At the DFT-r2SCAN level, AuAsS (space group Pnma, no. 62) (in the unit cell of CuAsS) shows a mean NN distance of 2.231 Å and an average distance from the Au site to its 4 nearest neighbors of 2.379 Å.
According to DFT-r2SCAN, Mg₅Al₆O₁₄ (space group C2/m, no. 12) has a bulk modulus B0 of 178 GPa.
According to DFT-r2SCAN, SrSn2F6 (space group C2/c) (remark: elastically unstable) has an elastic stiffness constant C44 of -1.5 GPa, an elastic stiffness constant C55 of 12.2 GPa, an elastic stiffness constant C66 of 26.4 GPa, an elastic stiffness constant C15 of -6.4 GPa, an elastic stiffness constant C25 of -3.6 GPa and an elastic stiffness constant C35 of -1.2 GPa.
According to DFT-r2SCAN, Ta₂Pd₉Al (space group P4/mmm, no. 123) has a Fermi-level density of states g(EF) in the presence of SOC of 0.55 per eV per atom.
At the DFT-r2SCAN level, Mg3Pd (space group Pmmn) shows a DOS at the Fermi level of 0.38 per eV per atom.
At the DFT-r2SCAN level, AgB₂O₄ (space group I4̄2d, no. 122) shows an absolute difference between majority- and minority-spin VBM energies of 0.24 eV and an onset of opposite-spin states above the bottom of the conduction band of 0.02 eV.
At the r²SCAN+rVV10 with HSE06 band edges level, a Zn self-interstitial in Zn₃BeTe₄ (space group P4̄3m, no. 215) (remark: further charges may be stable) shows a ZPL (e⁻ capture at q = +1) of 1.44 eV, a Franck–Condon shift for electron capture at charge +1 of 0.22 eV, an average phonon energy ⟨ħω⟩ for electron trapping at a defect of charge +1 of 19 meV, a lower bound on the Huang–Rhys factor S for electron capture in charge state +1 of 11.5, a classical activation energy for non-radiative electron capture by a centre of charge +1 of 1.66 eV and a luminescence peak if a centre of charge +1 captures an electron radiatively of 1.22 eV.
At the DFT-HSE06 level, a Sc monovacancy next to the H interstitial in C-type Sc₂O₃ shows a μ_spin(q = 0) of 0 μB, a μ_spin(q = -2) of 0 μB and a μ_spin(q = -4) of 0 μB.
According to r²SCAN+rVV10, Na₂Ir(OH)₆ (space group P1̄, no. 2) has a critical temperature for antiferromagnetic order of 3.4 K, a TMF of 5.4 K, a Curie-Weiss temperature θCW of -4.1 K, a spin-wave bandwidth of 3.3 meV, a maximum magnon velocity of 1.8 km s⁻¹ and a lowest magnon propagation speed of 0.36 km s⁻¹.
At the LDA (VWN) level, Sn₂CuIn (space group P4/mmm, no. 123) (in the unit cell of Ag₂CuIn) (remark: doubtful) shows an average band velocity magnitude at EF of 11.39 10⁵ m/s.
According to DFT-r2SCAN, NaCl-type PrN has an elastic stiffness constant C11 of 283 GPa, an elastic stiffness constant C12 of 72.1 GPa and an elastic stiffness constant C44 of 92.5 GPa.
At the r²SCAN+rVV10 shifted to the HSE06 gap level, W₃MoTe₄Se₄ (space group P6̄m2, no. 187) shows a computed absorption onset energy minus bandgap of 0.86 eV, a photon energy at which the direct absorption coefficient reaches 10 μm⁻¹ of 1.61 eV, an absorption coefficient at 589 nm from direct transitions of 20 per μm and an ideal PCE at 0.5 μm absorber thickness (direct transitions only) of 10.5 %.